an amorphous solid of 57.5% CaO, 27.7% Al2O3, 7.9% SiO2, 6.9% MgO by moles / r2SCAN+rVV10 (remark: a learned potential made the glass; this method failed its lab check; its conductivities tend to be low) / Allen-Feldman thermal conductivity at 100 K: 0.520 W m⁻¹ K⁻¹ / Allen-Feldman thermal conductivity at 150 K: 0.733 W m⁻¹ K⁻¹ / Allen-Feldman thermal conductivity at 200 K: 0.874 W m⁻¹ K⁻¹ / Allen-Feldman thermal conductivity at 250 K: 0.968 W m⁻¹ K⁻¹ / Allen-Feldman thermal conductivity at 400 K: 1.11 W m⁻¹ K⁻¹ / Allen-Feldman thermal conductivity at 500 K: 1.16 W m⁻¹ K⁻¹
Si–C–N–H glass (17 at.% Si, 64 at.% C, 5 at.% N and 14 at.% H, mass density 2.744 g cm⁻³) / r2SCAN+rVV10 (remark: a learned potential made the glass; the glass is under strong stress; this method failed its lab check; its conductivities tend to be low) / Allen-Feldman thermal conductivity at 100 K: 0.431 W m⁻¹ K⁻¹ / Allen-Feldman thermal conductivity at 150 K: 0.726 W m⁻¹ K⁻¹ / Allen-Feldman thermal conductivity at 200 K: 0.973 W m⁻¹ K⁻¹ / Allen-Feldman thermal conductivity at 250 K: 1.17 W m⁻¹ K⁻¹ / Allen-Feldman thermal conductivity at 400 K: 1.54 W m⁻¹ K⁻¹ / Allen-Feldman thermal conductivity at 500 K: 1.68 W m⁻¹ K⁻¹
Ge$_{39}$S$_8$Se$_{53}$ glass / r2SCAN+rVV10 (remark: a learned potential made the glass; this method failed its lab check; its conductivities tend to be low) / Allen-Feldman thermal conductivity at 600 K: 0.175 W m⁻¹ K⁻¹
As$_{11}$Te$_{89}$ glass / r2SCAN+rVV10 (remark: a learned potential made the glass; this method failed its lab check; its conductivities tend to be low) / Allen-Feldman thermal conductivity at 100 K: 0.137 W m⁻¹ K⁻¹ / Allen-Feldman thermal conductivity at 150 K: 0.141 W m⁻¹ K⁻¹ / Allen-Feldman thermal conductivity at 200 K: 0.143 W m⁻¹ K⁻¹ / Allen-Feldman thermal conductivity at 250 K: 0.144 W m⁻¹ K⁻¹ / Allen-Feldman thermal conductivity at 400 K: 0.145 W m⁻¹ K⁻¹ / Allen-Feldman thermal conductivity at 500 K: 0.145 W m⁻¹ K⁻¹
Hf$_{0.3}$Zr$_{0.25}$Ti$_{0.23}$Al$_{0.22}$O$_{1.89}$ glass / r2SCAN+rVV10 (remark: a learned potential made the glass; this method failed its lab check; its conductivities tend to be low) / Allen-Feldman thermal conductivity at 600 K: 1.15 W m⁻¹ K⁻¹
As$_{36}$Ge$_{24}$Te$_{40}$ glass / r2SCAN+rVV10 (remark: a learned potential made the glass; this method failed its lab check; its conductivities tend to be low) / Allen-Feldman thermal conductivity at 100 K: 0.130 W m⁻¹ K⁻¹ / Allen-Feldman thermal conductivity at 150 K: 0.136 W m⁻¹ K⁻¹ / Allen-Feldman thermal conductivity at 200 K: 0.139 W m⁻¹ K⁻¹ / Allen-Feldman thermal conductivity at 250 K: 0.140 W m⁻¹ K⁻¹ / Allen-Feldman thermal conductivity at 400 K: 0.142 W m⁻¹ K⁻¹ / Allen-Feldman thermal conductivity at 500 K: 0.142 W m⁻¹ K⁻¹
amorphous La80Mg12Sr8 oxynitride with 6% N / r2SCAN+rVV10 (remark: a learned potential made the glass; this method failed its lab check; its conductivities tend to be low) / Allen-Feldman thermal conductivity at 600 K: 0.777 W m⁻¹ K⁻¹
Ti$_{0.51}$Mg$_{0.49}$O$_{1.51}$ glass / r2SCAN+rVV10 (remark: a learned potential made the glass; this method failed its lab check; its conductivities tend to be low) / Allen-Feldman thermal conductivity at 600 K: 1.59 W m⁻¹ K⁻¹
amorphous As10Se76S14 / r2SCAN+rVV10 (remark: a learned potential made the glass; this method failed its lab check; its conductivities tend to be low) / Allen-Feldman thermal conductivity at 100 K: 0.120 W m⁻¹ K⁻¹ / Allen-Feldman thermal conductivity at 150 K: 0.125 W m⁻¹ K⁻¹ / Allen-Feldman thermal conductivity at 200 K: 0.127 W m⁻¹ K⁻¹ / Allen-Feldman thermal conductivity at 250 K: 0.128 W m⁻¹ K⁻¹ / Allen-Feldman thermal conductivity at 400 K: 0.129 W m⁻¹ K⁻¹ / Allen-Feldman thermal conductivity at 500 K: 0.129 W m⁻¹ K⁻¹
amorphous Hf57Ta43 oxide / r2SCAN+rVV10 (remark: a learned potential made the glass; this method failed its lab check; its conductivities tend to be low) / Allen-Feldman thermal conductivity at 600 K: 0.872 W m⁻¹ K⁻¹
Ge$_{26}$Sb$_{35}$Se$_{39}$ glass / r2SCAN+rVV10 (remark: a learned potential made the glass; this method failed its lab check; its conductivities tend to be low) / Allen-Feldman thermal conductivity at 100 K: 0.148 W m⁻¹ K⁻¹ / Allen-Feldman thermal conductivity at 150 K: 0.155 W m⁻¹ K⁻¹ / Allen-Feldman thermal conductivity at 200 K: 0.158 W m⁻¹ K⁻¹ / Allen-Feldman thermal conductivity at 250 K: 0.160 W m⁻¹ K⁻¹ / Allen-Feldman thermal conductivity at 400 K: 0.161 W m⁻¹ K⁻¹ / Allen-Feldman thermal conductivity at 500 K: 0.162 W m⁻¹ K⁻¹
Ta$_{0.64}$Mg$_{0.36}$O$_{1.96}$ glass / r2SCAN+rVV10 (remark: a learned potential made the glass; this method failed its lab check; its conductivities tend to be low) / Allen-Feldman thermal conductivity at 100 K: 0.379 W m⁻¹ K⁻¹ / Allen-Feldman thermal conductivity at 150 K: 0.530 W m⁻¹ K⁻¹ / Allen-Feldman thermal conductivity at 200 K: 0.639 W m⁻¹ K⁻¹ / Allen-Feldman thermal conductivity at 250 K: 0.718 W m⁻¹ K⁻¹ / Allen-Feldman thermal conductivity at 400 K: 0.849 W m⁻¹ K⁻¹ / Allen-Feldman thermal conductivity at 500 K: 0.892 W m⁻¹ K⁻¹